DFT results

Compound, Symmetry, Theory, Remark, Result
orthorhombic CoCrO4 (cobalt chromate), #63, GGA-PBEsol, other calculations of this phase find no net moment, total magnetic moment 0.64 μB/formula unit
trigonal Li3SmBi2, #164, GGA-PBE, 4f moments left out, net magnetic moment 0.00 μB/formula unit
1T-vanadium ditelluride, -, TM, other calculations of this phase find no net moment, total magnetic moment 1.19 μB/formula unit
rhombohedral KRuF6 (potassium hexafluororuthenate(V)), #166, r2SCAN meta-GGA, -, magnetic moment 0.00 μB per formula unit
monoclinic Zr6N5, #12, r2SCAN meta-GGA, -, total magnetic moment 0.00 μB per formula unit
tetragonal ThRu2Si2, #139, GGA-PBE, -, total magnetic moment 0.00 μB/formula unit
orthorhombic VFeIrNi, #47, PBEsol+SOC, doubtful, total spin moment 1.54 μB per formula unit
Cu2O3, P21/m, r2SCAN+rVV10, -, total spin moment per formula unit 0.00 μB
monoclinic SbAs3Se4F6, #11, r2SCAN+D4, -, net magnetic moment per formula unit 0.00 μB
orthorhombic CsLaSnH, #63, r2SCAN meta-GGA, -, total magnetic moment per formula unit 0.00 μB
Ba2ScTiO6, Fm-3m, DFT-LDA, -, total magnetic moment per formula unit 0.00 μB
AgMg2InTe4, I-42m, r2SCAN+rVV10, -, net magnetic moment 0.00 μB/formula unit
ZnCrSe2, P3m1, r2SCAN meta-GGA, -, total spin moment per formula unit 4.0 μB
CsAsTeO6, P4122, r2SCAN meta-GGA, -, net moment per formula unit 0.00 μB
rhombohedral Zr2PtAl3, #166, r2SCAN meta-GGA, -, magnetic moment 0.00 μB/formula unit
rhombohedral Y2Cu3Zn8Al6, #166, GGA-PBEsol, -, net moment 0.00 μB per formula unit
trigonal MgZn2AsP, #156, r2SCANh, -, magnetic moment per formula unit 0.00 μB
orthorhombic PrHf2F11, #72, r2SCAN meta-GGA, 4f moments left out, net magnetic moment 0.00 μB/formula unit
hexagonal perovskite Ba5Ta4O15, -, r2SCAN+rVV10, -, net magnetic moment 0.00 μB/formula unit
HgInAlO4, Imma, r2SCAN meta-GGA, -, total magnetic moment per formula unit 0.00 μB
LiNiHfO4, Cmcm, PBE+U, another spin order may be lower, magnetic moment 1.00 μB per formula unit
monoclinic LiSc5Zr3N9, #8, r2SCAN meta-GGA, -, net moment 0.00 μB per formula unit
trigonal CoPtCu, #156, GGA-PBE, not the ground state, total spin moment 0.00 μB per formula unit
BaCaAs, I4/mmm, r2SCAN+rVV10, -, magnetic moment per formula unit 0.00 μB
monoclinic MgScGaTiO6, #10, r2SCAN meta-GGA, -, magnetic moment 0.00 μB/formula unit
tetragonal MnCoPd3Ni3, #115, MS2, another spin order may be lower, total magnetic moment 9.12 μB/formula unit
LiCoCl3, Cmc21, r2SCAN+D3(BJ), another spin order may be lower, net moment 3.0 μB/formula unit
Y3Cr5O12, Ia-3d, HSE06 hybrid DFT, another spin order may be lower, magnetic moment 15.0 μB/formula unit
tetragonal Y2SiS, #141, r2SCAN+rVV10, -, net magnetic moment per formula unit 0.00 μB
trigonal HfSeS, #156, r2SCAN+D4, -, total magnetic moment 0.00 μB/formula unit
triclinic C32H30Cu2N6O6, #2, r2SCAN+rVV10, -, net moment per formula unit 0.00 μB
tetragonal Gd2Pt2Pb, #127, r2SCAN meta-GGA, -, magnetic moment 0.00 μB/formula unit